Simulation summary

With r2SCAN meta-GGA, we obtain for monoclinic Lu3CuAg2O6 (lutetium copper silver oxide) in C2/m a conventional cell volume of 365.6 Å³, a number of atoms in the cell of 24 and a volume per atom of 15.24 Å³.

Calculations on orthorhombic Cu5Ir intermetallic in Cmmm with DFT (PBEsol) yield a cell volume (12 atoms) of 142.6 Å³.

With DFT (PBEsol), we obtain for orthorhombic TaPd2 intermetallic in Immm a unit cell volume (6 atoms) of 91.63 Å³.

Calculations on orthorhombic ZnS2 (zinc sulfide) in P2_12_12_1 with r2SCAN meta-GGA yield a unit cell volume of 262.4 Å³ and a number of formula units Z of 4.

With MEAM (force field), we obtain for orthorhombic Fe7Co intermetallic in Immm a conventional cell volume (16 atoms) of 187.0 Å³.

Calculations on tetragonal CaPtSi (calcium platinum silicide) in P4/nmm with DFT (PBEsol) yield a conventional cell volume of 119.4 Å³ and a number of atoms in the cell of 6.

With r2SCAN+rVV10, we obtain for tetragonal CdZn4Se5 (cadmium zinc selenide) in I-4m2 a conventional cell volume of 470.6 Å³ and a number of formula units Z of 2.

Calculations on CoSb2O3Br2 in P-1 with rVV10 (remark: not the ground state) yield a cell volume V of 336.6 Å³ and a number of formula units Z of 2.

Calculations on 4H-Ge in P63/mmc with GFN1-xTB (tight binding) yield a cell volume (8 atoms) of 195.0 Å³.

With DFT (PBEsol), we obtain for anatase-type ZrO2 a volume of the conventional unit cell (Z = 4) of 170.2 Å³.

Calculations on rhombohedral Ti3HfCN3 in R3m with PET-OMat-S (machine-learned potential) yield a cell volume V (hexagonal axes, Z = 3) of 248.1 Å³.

With r2SCAN meta-GGA, we obtain for MnP-type IrSi in Pnma a cell volume of 113.0 Å³ and a number of formula units Z of 4.

With r2SCAN meta-GGA, we obtain for monoclinic CaZn2S3 (calcium zinc sulfide) in C2/m a unit cell volume (24 atoms) of 443.3 Å³.

With revPBE+D3, we obtain for tetragonal LuAg2 intermetallic in I4/mmm a unit cell volume (Z = 2) of 116.6 Å³ and a volume per atom of 19.44 Å³.

With r2SCAN meta-GGA, we obtain for V3N in P6322 a cell volume V of 90.84 Å³ and a number of atoms in the cell of 8.

Calculations on trigonal ZrGeS2Se2 in P-3m1 with DFT-LDA yield a conventional cell volume of 126.7 Å³ and a number of formula units Z of 1.